Computed values

Calculations on AuBa2Ge4Zn3 [#115] with r2SCAN yield a colour parameter L* of 75, an a* of 1, a CIELAB b* of -4 and a CIELAB chroma of 5.

Calculations on Au2Ca2In3 [#12] with r2SCAN yield a colour parameter L* of 84, an a* of 1, a CIELAB b* of 2 and a CIELAB chroma of 3.

With r2SCAN, we obtain for InZnZr4 [#12] a colour parameter L* of 76, an a* of 3, a CIELAB b* of -4 and a CIELAB chroma of 5.

With r2SCAN, we obtain for AlC3Ta4 [#194] a colour parameter L* of 75, an a* of 5, a CIELAB b* of 7 and a CIELAB chroma of 8.

Calculations on Hf3Pd4Sc [#6] with r2SCAN yield a colour parameter L* of 76, an a* of -1, a CIELAB b* of 7 and a CIELAB chroma of 8.

With r2SCAN, we obtain for CsCl-type rhodium aluminide a colour parameter L* of 72, an a* of 2, a CIELAB b* of 2 and a CIELAB chroma of 3.

With r²SCAN+rVV10, we obtain for CaZrSb2 [R-3m] a colour parameter L* of 62, an a* of 5, a CIELAB b* of -8 and a CIELAB chroma of 10.

Calculations on Y2Cu2SnGe [P3m1] with r2SCAN yield a colour parameter L* of 81, an a* of -1, a CIELAB b* of 9 and a CIELAB chroma of 9.

Calculations on Ca2GaN [#63] with r2SCAN yield a colour parameter L* of 68, an a* of 9, a CIELAB b* of 1 and a CIELAB chroma of 9.

With r2SCAN, we obtain for Ca3Ge3Zn [#12] a colour parameter L* of 75, an a* of -1, a CIELAB b* of -2 and a CIELAB chroma of 2.

Calculations on FeRh2Sb [#139] with r2SCAN yield a colour parameter L* of 78, an a* of -2 and a CIELAB chroma of 2.

With r2SCAN, we obtain for ScHfIr [Pnma] a colour parameter L* of 74, an a* of 1, a CIELAB b* of 4 and a CIELAB chroma of 4.

With r2SCAN, we obtain for Au4Ba2Ge3Sb [#115] a colour parameter L* of 74, an a* of 0.00, a CIELAB b* of -2 and a CIELAB chroma of 2.

With r2SCAN, we obtain for Pd12ZnAl3 [P4/mmm] a colour parameter L* of 85, an a* of -3, a CIELAB b* of 3 and a CIELAB chroma of 5.

With r2SCAN, we obtain for B2C3Th3 [#10] a colour parameter L* of 68, an a* of 3, a CIELAB b* of 4 and a CIELAB chroma of 5.

Calculations on Ag2InSn [#123] with r2SCAN yield a colour parameter L* of 88, an a* of 4, a CIELAB b* of 0.00 and a CIELAB chroma of 4.